Simulation summary

r2SCAN meta-GGA gives YMnSiO5 (C2/c) a lead of parallel spins over the best other order of -9 meV per magnetic atom.